First-principles data

Formula  Space group  Method  Result
magnesium tin nitride (MgSnN2)  Ima2, No. 46  GGA-PBE  unit cell volume (Z = 4) 277.9 Å³
ReWMo2P4As4  P1, No. 1  MACE-MPA-0 (machine-learned potential)  volume of the conventional unit cell (Z = 1) 188.2 Å³
Sn2STe2Se  P2/m  PBE+D3(BJ)  cell volume 331.0 Å³; number of formula units Z 2
K4MgTi3S8  R-3m, No. 166  r²SCAN  cell volume (hexagonal axes, 48 atoms) 1023 Å³; volume per atom 21.32 Å³
niobium pentoxide (Nb2O5)  C2/c, No. 15  r²SCAN  volume of the unit cell 781.8 Å³; number of formula units Z 8
Ta5MoC4  P4mm  r²SCAN  volume of the conventional unit cell 123.8 Å³; number of atoms in the cell 10
Pt7Cu  Fm-3m, No. 225  LAK  volume of the unit cell (32 atoms) 499.1 Å³; volume per atom 15.60 Å³
face-centered cubic lithium  -  r²SCAN  cell volume 83.76 Å³; number of atoms in the cell 4